{"compound": "LiTiSiN3", "space_group": "Cc", "method": "r2SCAN", "cell volume V [Å³]": 261.4, "number of formula units Z": 4}
{"compound": "Na2PbSnCl6", "space_group": "R3", "method": "LDA", "cell volume V (hexagonal axes, 30 atoms) [Å³]": 780.8}